First-principles data

## Ag2CdGeTe2Se2 (Fmm2)
r2SCAN+rVV10 results
vibrational contribution to the entropy at 50 K: 84.0 J/(mol K)
vibrational contribution to the entropy at 100 K: 171.2 J/(mol K)
vibrational contribution to the entropy at 200 K: 290.4 J/(mol K)
vibrational contribution to the entropy at 298 K: 365.6 J/(mol K)
vibrational contribution to the entropy at 600 K: 502.4 J/(mol K)
vibrational contribution to the entropy at 1000 K: 604.0 J/(mol K)

## ordered ZnSn<sub>0.5</sub>Si<sub>0.5</sub>N<sub>2</sub> (I-4, No. 82)
r2SCAN results
vibrational contribution to the entropy at 50 K: 3.6 J/(mol K)
vibrational contribution to the entropy at 100 K: 16.0 J/(mol K)
vibrational contribution to the entropy at 200 K: 43.2 J/(mol K)
vibrational contribution to the entropy at 298 K: 67.6 J/(mol K)
vibrational contribution to the entropy at 600 K: 124.0 J/(mol K)
vibrational contribution to the entropy at 1000 K: 171.2 J/(mol K)

## Al<sub>2</sub>Sr<sub>5</sub>As<sub>6</sub> (Pbam, No. 55)
r2SCAN+rVV10 results
vibrational contribution to the entropy at 50 K: 53 J/(mol K)
vibrational contribution to the entropy at 100 K: 170 J/(mol K)
vibrational contribution to the entropy at 200 K: 352 J/(mol K)
vibrational contribution to the entropy at 298 K: 472 J/(mol K)
vibrational contribution to the entropy at 600 K: 693 J/(mol K)
vibrational contribution to the entropy at 1000 K: 857 J/(mol K)

## Lu<sub>3</sub>Gd<sub>5</sub>O<sub>12</sub> (I2<sub>1</sub>2<sub>1</sub>2<sub>1</sub>, No. 24)
r2SCAN results
vibrational contribution to the entropy at 50 K: 36 J/(mol K)
vibrational contribution to the entropy at 100 K: 124 J/(mol K)
vibrational contribution to the entropy at 200 K: 306 J/(mol K)
vibrational contribution to the entropy at 298 K: 458 J/(mol K)
vibrational contribution to the entropy at 600 K: 770 J/(mol K)
vibrational contribution to the entropy at 1000 K: 1018 J/(mol K)